Calculated properties

We ran DFT (r2SCAN) on Pd$_{2}$P$_{2}$O$_{7}$ (C2/c, No. 15) and found that its P-site V$_{zz}$ is 5.05 ×10²¹ V/m² and its asymmetry parameter of the electric field gradient at P is 0.80.